First-principles data

antifluorite Rb2O in Fm-3m by r²SCAN+rVV10 -> root-mean-square displacement of Rb along one axis at 0 K 0.052 Å, root-mean-square displacement of O along one axis at 0 K 0.076 Å
cesium gadolinium sulfate in R32, No. 155 by r²SCAN shifted to the HSE06 gap -> energy at which direct absorption first reaches 1 per micrometre 7.42 eV, theoretical absorption onset energy minus bandgap 0.17 eV, energy at which direct absorption first reaches 10 per micrometre 9.17 eV, linear absorption coefficient (direct transitions, 589 nm) 0.00 per μm, ideal solar cell efficiency for a 0.5 μm thick absorber with direct absorption only 0.0 %
Ti2Co4CuRh in P4/mmm, at 5 GPa by DFT-r2SCAN (remark: doubtful) -> N(E) within ~0.4 eV of E<sub>F</sub> 0.492 states/eV per atom, electron spin polarization in an energy window around E<sub>F</sub> -75.23 %, largest local magnetic moment (spin contribution) 1.773 μ_B
La<sub>2</sub>IrPt<sub>3</sub>As<sub>4</sub> in P-4m2, No. 115 by DFT-r2SCAN -> mean atoms-in-molecules (AIM) basin volume for La 20.9 Å^3, mean atoms-in-molecules (AIM) basin volume for Ir 21.2 Å^3, mean atoms-in-molecules (AIM) basin volume for Pt 21.3 Å^3, mean atoms-in-molecules (AIM) basin volume for As 17.2 Å^3
InAlN (In content 25%) in P6<sub>3</sub>mc, No. 186, statistically disordered mixed crystal by DFT-HSE06 -> theoretical fundamental gap including spin–orbit effects 3.60 eV, theoretical bandgap bowing coefficient b 4.08 eV
Cs<sub>4</sub>SnTe<sub>4</sub> in I-42m, No. 121 by r²SCAN+rVV10 -> E<sub>form</sub> -0.96 eV atom⁻¹
PtF<sub>4</sub> (100)/AlP (110) junction by r²SCAN+rVV10 -> ideal work of separation 3.21 J/m^2, minimum interfacial distance 1.62 Å, dipole-induced potential shift at the interface 4.32 eV
Sr<sub>2</sub>GaNbO<sub>6</sub> in I4/m, No. 87 by r²SCAN+U -> ε<sub>inf</sub> 4.39, lowest zone-center optical phonon frequency 22 cm^-1, maximum zone-center phonon frequency with LO-TO splitting 834 cm^-1
Cs<sub>2</sub>NaLuAt<sub>6</sub> in Fm-3m, No. 225 by r²SCAN+rVV10 -> convex hull distance ΔE<sub>hull</sub> 25 meV atom⁻¹, mass per unit volume 6.08 g/cm3, DFT+SOC formation energy -1.265 eV atom⁻¹
Ti<sub>2</sub>RhAl<sub>5</sub> in Cmmm, No. 65 by PET-MAD-S 1.6 (machine-learned potential) -> E<sub>form</sub> -0.59 eV atom⁻¹
NiAl (110)/C-terminated tungsten carbide-structured MoC (0001) interface by r²SCAN+rVV10 -> ideal work of separation 5.03 J/m^2, W<sub>ad</sub> (capped at 2γ_metal) 4.00 J/m^2, wetting angle 0 degrees, equilibrium interfacial distance d<sub>0</sub> 1.35 Å
BaSn<sub>2</sub>F<sub>6</sub> in C2/c, No. 15, p-type transport by r²SCAN + spin-orbit coupling -> S at carrier concentration 1e+18 cm⁻³ and T = 900 K 789 μV K⁻¹, S at carrier concentration 1e+19 cm⁻³ and T = 900 K 591 μV K⁻¹, S at carrier concentration 1e+20 cm⁻³ and T = 900 K 393 μV K⁻¹, S at carrier concentration 1e+21 cm⁻³ and T = 900 K 195 μV K⁻¹
LaCuPb in P63mc, on the lattice of LaAgPb by DFT-PBEsol -> N(E) within ~0.2 eV of E<sub>F</sub> 0.185 states/eV per atom
strontium pyrotantalate in Cmcm, No. 63 by DFT-r2SCAN -> percent a-axis strain at 1% volumetric strain 0.17, percent change in lattice parameter b per 1% change in volume 0.52, relative change in cell parameter c (%) for a relative volume change of 1% 0.31
Mn3GaN in P4/mmm by optB88-vdW (remark: not the ground state) -> magnetization M 0.00 Bohr magnetons per atom
InGeTaO<sub>6</sub> in P-31c, No. 163, free carriers (electrons) by HSE06 + spin-orbit coupling -> largest ratio of power factor to scattering time at 300 K 9.0 ×10¹⁰ W/(m K² s), largest ratio of power factor to scattering time at 600 K 27 ×10¹⁰ W/(m K² s), largest ratio of power factor to scattering time at 900 K 41 ×10¹⁰ W/(m K² s)
Mg<sub>2</sub>Cu<sub>5</sub>Zn<sub>5</sub> in Pmmm, No. 47 by DFT-r2SCAN -> maximum ρλ over the transport axes 10.7 ×10⁻¹⁶ Ω m²
Fr<sub>2</sub>AgAlF<sub>6</sub> in Fm-3m, No. 225 by DFT-r2SCAN -> second-order elastic constant C<sub>11</sub> 51.5 GPa, second-order elastic constant C<sub>12</sub> 49.9 GPa, second-order elastic constant C<sub>44</sub> 19.8 GPa
8H-Ba<sub>2</sub>CrTaO<sub>6</sub> by r²SCAN+U -> root-mean-square displacement of Ba along one axis at 0 K 0.035 Å, root-mean-square displacement of Cr along one axis at 0 K 0.036 Å, root-mean-square displacement of Ta along one axis at 0 K 0.025 Å, root-mean-square displacement of O along one axis at 0 K 0.056 Å
YWB<sub>4</sub> in Cmmm, No. 65 by DFT-r2SCAN -> K<sub>0</sub> 228 GPa
chromium(II,III) fluoride in C2/c, No. 15 by DFT-r2SCAN -> κ-weighted median phonon MFP (r2SCAN, BTE, 300 K) 4.2 nm, fractional four-phonon contribution to the inverse lifetime of heat-carrying phonons at 300 K from Boltzmann transport theory at the r2SCAN level 19.3 %, κ<sub>L</sub>(isotopically pure)/κ<sub>L</sub>(natural) − 1 (r2SCAN, 300 K) 0.13 %
ScMnC2 in P63/mmc by DFT-r2SCAN -> d ln μ/d ln V of the magnetic moment μ 1.13, bulk modulus 174 GPa
Cs2HgPu3O12 in P-1 by r²SCAN+U -> E<sub>form</sub> -2.18 eV atom⁻¹
InAlAs<sub>2</sub> (110) contacted by Sc by r²SCAN with HSE06 band edges (remark: this method failed a lab check: a barrier's change between two contacts on one III–V crystal; this method failed a lab check: a barrier's change between two nitrides or other such compounds on Si or Ge) -> Schottky barrier height for electrons 0.33 eV, Schottky barrier height for holes 1.03 eV
Na<sub>3</sub>PTe<sub>4</sub> in I-43m, No. 217 by TPSSh -> theoretical band-gap energy 0.38 eV
nickel metasilicate in C2/c, No. 15 by r²SCAN+U -> E<sub>form</sub> -2.35 eV atom⁻¹
Ti<sub>3</sub>V in Fm-3m, No. 225 by DFT-r2SCAN -> saturation magnetisation μ_0M_s 0.044 T, degree of spin polarisation at the Fermi energy -40 %
zinc antimonite in P4<sub>2</sub>/mbc, No. 135, Sn replacing Sb (Sn<sub>Sb</sub>) by r²SCAN with HSE06 band edges -> N<sub>unpaired</sub> (q = +1) 0.00, N<sub>unpaired</sub> (q = 0) 1, N<sub>unpaired</sub> (q = -1) 0.00
GeSi2 in I41/amd, +2% uniaxial strain along [100] by DFT-HSE06 -> theoretical smallest direct gap 0.896 eV
Ti (10-11)/SiS<sub>2</sub> (010) junction by r²SCAN+rVV10 (remark: this method failed a lab check: work of separation) -> ideal work of separation 2.49 J/m^2
Cd<sub>4</sub>MnTe<sub>4</sub>Se in I-4, No. 82 by r²SCAN+rVV10 -> splitting between the top valence band and the next same-spin band 0.00 eV
h-zirconium ruthenium phosphide (20-21) by DFT-r2SCAN -> vacuum work function 3.90 eV